First-principles data

Within r2SCAN+rVV10, H2FeO2 (space group #164) (remark: other calculations of this phase find no net moment) is found to have a net moment of 4.0 μB/formula unit.